Calculated properties

r2SCAN+rVV10 gives BaCa₂SbP (P4mm) (at 300 kelvin) a κ_L,a of 3.0 W/m·K, a lattice thermal conductivity along the b axis of 3.0 W/m·K and a lattice thermal conductivity along [001] of 1.7 W/m·K.
r2SCAN meta-GGA predicts that CaCuMg14O16 (Pmmm) (at 300 K) has a κ_L,a of 19 W/m·K, a lattice thermal conductivity along the b axis of 19 W/m·K and a lattice thermal conductivity along [001] of 17 W/m·K.
As measured, CaTiSiO5 (sphene) has a thermal conductivity of 2.33 W/(m K) (298 K). r2SCAN meta-GGA gives sphene (calcium titanium silicate) (C2/c) (at 300 kelvin) a phononic part of the thermal conductivity of 3.6 W/m·K, a lattice thermal conductivity κ_l in the absence of isotopic disorder of 3.6 W/m·K, a phonon thermal conductivity for a grain size of 100 nm of 3.2 W/m·K, a thermal diffusivity of the lattice of 1.4 mm²/s, a volumetric specific heat at constant volume of 2.52 MJ/(m³ K) and a heat-capacity-weighted anharmonic linewidth (% of frequency) of 3.8.
r2SCAN+rVV10 gives ZnInAlTe₂Se₂ (P1) (at 600 kelvin) a κ_L,a of 2.3 W/m·K, a lattice thermal conductivity along the b axis of 2.6 W/m·K and a lattice thermal conductivity along [001] of 2.6 W/m·K.
r2SCAN meta-GGA predicts that Tb₂CuGe₄O₁₂ (P-1) (at 300 kelvin) has a phononic part of the thermal conductivity of 4.1 W/m·K, a lattice thermal conductivity κ_l in the absence of isotopic disorder of 4.1 W/m·K, a phonon thermal conductivity for a grain size of 100 nm of 2.9 W/m·K, a thermal diffusivity of the lattice of 1.8 mm²/s, a volumetric specific heat at constant volume of 2.31 MJ/(m³ K) and a heat-capacity-weighted anharmonic linewidth (% of frequency) of 2.0.
r2SCAN+U gives SrV₂O(PO₄)₂ (Pnma) (at 300 kelvin) a κ_L,a of 1.6 W/m·K, a lattice thermal conductivity along the b axis of 1.8 W/m·K and a lattice thermal conductivity along [001] of 1.4 W/m·K.
r2SCAN meta-GGA gives NaHoP₂O₇ (P2₁/c) (at 300 kelvin) a phononic part of the thermal conductivity of 1.2 W/m·K, a lattice thermal conductivity κ_l in the absence of isotopic disorder of 1.2 W/m·K, a phonon thermal conductivity for a grain size of 100 nm of 1.1 W/m·K, a thermal diffusivity of the lattice of 0.61 mm²/s, a volumetric specific heat at constant volume of 2.02 MJ/(m³ K) and a heat-capacity-weighted anharmonic linewidth (% of frequency) of 4.0.
In experiments on Bi2Se3 (R-3m), the thermal conductivity is 0.024 W/(cm K), or 2.4 W/(m K) (298 K, lattice part). r2SCAN+rVV10 gives bismuth(III) selenide (P-3m1) (at 300 kelvin) a phononic part of the thermal conductivity of 2.2 W/m·K, a lattice thermal conductivity κ_l in the absence of isotopic disorder of 2.2 W/m·K, a phonon thermal conductivity for a grain size of 100 nm of 1.5 W/m·K, a thermal diffusivity of the lattice of 1.6 mm²/s, a volumetric specific heat at constant volume of 1.37 MJ/(m³ K) and a heat-capacity-weighted anharmonic linewidth (% of frequency) of 3.7.
r2SCAN+rVV10 gives LaBiSe₃ (P2₁/m) (at 600 kelvin) a κ_L,a of 0.53 W/m·K, a lattice thermal conductivity along the b axis of 0.98 W/m·K and a lattice thermal conductivity along [001] of 0.74 W/m·K.
r2SCAN+U gives SrNiPuO₆ (C2/c) (at 600 kelvin) a κ_L,a of 2.7 W/m·K, a lattice thermal conductivity along the b axis of 2.7 W/m·K and a lattice thermal conductivity along [001] of 1.7 W/m·K.
r2SCAN+rVV10 gives ZnIn4P4S (R3m) (at 600 K) a κ_L,a of 5.0 W/m·K, a lattice thermal conductivity along the b axis of 5.0 W/m·K and a lattice thermal conductivity along [001] of 5.2 W/m·K.
r2SCAN+rVV10 gives K2B2Se7 (C2/c) (at 600 K) a κ_L,a of 0.56 W/m·K, a lattice thermal conductivity along the b axis of 0.35 W/m·K and a lattice thermal conductivity along [001] of 0.46 W/m·K.
r2SCAN meta-GGA gives rhodium sesquioxide(II) (at 300 kelvin) a κ_L,a of 44 W/m·K, a lattice thermal conductivity along the b axis of 52 W/m·K and a lattice thermal conductivity along [001] of 50 W/m·K.
r2SCAN meta-GGA gives Mg2SnGeN4 (Pmn21) (at 300 K) a phononic part of the thermal conductivity of 52 W/m·K, a lattice thermal conductivity κ_l in the absence of isotopic disorder of 57 W/m·K, a phonon thermal conductivity for a grain size of 100 nm of 16 W/m·K, a thermal diffusivity of the lattice of 23 mm²/s, a volumetric specific heat at constant volume of 2.30 MJ/(m³ K) and a heat-capacity-weighted anharmonic linewidth (% of frequency) of 0.39.
r2SCAN meta-GGA predicts that Sr₅Nb₄O₁₅ (P-3c1) (at 300 kelvin) has a κ_L,a of 2.0 W/m·K, a lattice thermal conductivity along the b axis of 2.0 W/m·K and a lattice thermal conductivity along [001] of 2.2 W/m·K.
r2SCAN+rVV10 gives strontium arsenide (Pnma) (at 600 kelvin) a phononic part of the thermal conductivity of 0.86 W/m·K, a lattice thermal conductivity κ_l in the absence of isotopic disorder of 0.86 W/m·K, a phonon thermal conductivity for a grain size of 100 nm of 0.78 W/m·K, a thermal diffusivity of the lattice of 0.66 mm²/s, a volumetric specific heat at constant volume of 1.30 MJ/(m³ K) and a heat-capacity-weighted anharmonic linewidth (% of frequency) of 4.1.
r2SCAN+U predicts that BaNi(PO4)2 (P-3) (at 600 K) has a phononic part of the thermal conductivity of 2.6 W/m·K, a lattice thermal conductivity κ_l in the absence of isotopic disorder of 2.6 W/m·K, a phonon thermal conductivity for a grain size of 100 nm of 2.2 W/m·K, a thermal diffusivity of the lattice of 0.89 mm²/s, a volumetric specific heat at constant volume of 2.93 MJ/(m³ K) and a heat-capacity-weighted anharmonic linewidth (% of frequency) of 4.1.
r2SCAN+U predicts that NaLaCoWO₆ (P2₁) (at 300 kelvin) has a κ_L,a of 3.2 W/m·K, a lattice thermal conductivity along the b axis of 3.2 W/m·K and a lattice thermal conductivity along [001] of 2.4 W/m·K.
r2SCAN meta-GGA predicts that K₃Eu(PO₄)₂ (P2₁/m) (at 300 kelvin) has a phononic part of the thermal conductivity of 1.2 W/m·K, a lattice thermal conductivity κ_l in the absence of isotopic disorder of 1.2 W/m·K, a phonon thermal conductivity for a grain size of 100 nm of 1.0 W/m·K, a thermal diffusivity of the lattice of 0.54 mm²/s and a volumetric specific heat at constant volume of 2.14 MJ/(m³ K).
r2SCAN meta-GGA gives Ba₂CaC₆O₆N₆ (R-3) (at 600 kelvin) a phononic part of the thermal conductivity of 1.4 W/m·K, a lattice thermal conductivity κ_l in the absence of isotopic disorder of 1.5 W/m·K, a phonon thermal conductivity for a grain size of 100 nm of 1.3 W/m·K, a thermal diffusivity of the lattice of 0.55 mm²/s, a volumetric specific heat at constant volume of 2.63 MJ/(m³ K) and a heat-capacity-weighted anharmonic linewidth (% of frequency) of 5.0.
r2SCAN+U gives iron(II) pyrophosphate (P2₁/c) (at 300 kelvin) a κ_L,a of 1.6 W/m·K and a lattice thermal conductivity along the b axis of 2.1 W/m·K.
r2SCAN+rVV10 gives AgIn3Sb2Te2 (P-4m2) (at 600 K) a phononic part of the thermal conductivity of 1.1 W/m·K, a lattice thermal conductivity κ_l in the absence of isotopic disorder of 1.1 W/m·K, a phonon thermal conductivity for a grain size of 100 nm of 0.82 W/m·K, a thermal diffusivity of the lattice of 0.90 mm²/s, a volumetric specific heat at constant volume of 1.21 MJ/(m³ K) and a heat-capacity-weighted anharmonic linewidth (% of frequency) of 6.7.
r2SCAN meta-GGA gives Al₅C₃N (P6₃/mmc) (at 600 kelvin) a κ_L,a of 8.3 W/m·K, a lattice thermal conductivity along the b axis of 8.3 W/m·K and a lattice thermal conductivity along [001] of 7.6 W/m·K.
r2SCAN meta-GGA gives NiFeS₄ (P2₁/c) (at 300 kelvin) a κ_L,a of 17 W/m·K, a lattice thermal conductivity along the b axis of 18 W/m·K and a lattice thermal conductivity along [001] of 18 W/m·K.